Simulation summary

With LDA, we obtain for Al3ScY2N6 (C2/m, no. 12) a volume of the unit cell (24 atoms) of 253.2 Å³ and a volume per atom of 10.55 Å³.
Calculations on MoWGe2Si2 (Cmmm) with r2SCAN yield a conventional cell volume of 170.7 Å³ and a number of formula units Z of 2.
Calculations on TaVB4 (P6/mmm) with PET-MAD-S 1.6 (machine-learned potential) yield a cell volume (Z = 1) of 50.67 Å³.
With PBEsol, we obtain for RuLu (Pm-3m, no. 221) a unit cell volume (Z = 1) of 35.60 Å³.